First-principles data

At the DFT (r2SCAN) level, YTaN2O (P4mm) shows a volume of the unit cell (5 atoms) of 68.03 Å³.

According to r2SCAN+U, MnNpF6 (Fm-3m) has a volume of the unit cell (Z = 4) of 625.3 Å³ and a volume per atom of 19.54 Å³.

According to rVV10, Nb2Si4C5 (R-3m) has a volume of the unit cell (hexagonal axes) of 383.4 Å³ and a number of formula units Z of 3.

According to DFT-PBEsol, Ba2Mg6PbSi2 (Cm) has a volume of the unit cell (44 atoms) of 1172 Å³ and a volume per atom of 26.64 Å³.

At the DFT (r2SCAN) level, Sc6ZnHg2Al3 (Cmmm) shows a volume of the unit cell (Z = 2) of 478.5 Å³.

At the DFT-PBEsol level, Mg5Rh2Pt4Tl (P4/mmm) shows a volume of the unit cell of 186.2 Å³, a number of formula units Z of 1 and a volume per atom of 15.52 Å³.

At the r2SCAN+U level, MgGe2VO6 (R-3) shows a volume of the unit cell (hexagonal axes, 60 atoms) of 594.6 Å³.

According to r2SCAN+rVV10, Sc2Se2S (Fddd) has a volume of the unit cell of 1827 Å³ and a number of atoms in the cell of 80.